Computed values

| compound | space group | method | remark | result |
|---|---|---|---|---|
| ZrHf3N2 | C2/m | DFT (r2SCAN) | - | magnetic moment per formula unit 0.00 μB |
| rock-salt LiBr | Fm-3m | DFT (r2SCAN) | - | net magnetic moment 0.00 μB per formula unit |
| Mn2YB2 | I4/mmm | DFT (PBEsol) | other calculations of this phase find no net moment | net magnetic moment 1.57 μB/formula unit |
| Ga3Co4Ge | R-3m | DFT (r2SCAN) | the magnetic order is undecided | magnetic moment 0.00 μB/formula unit |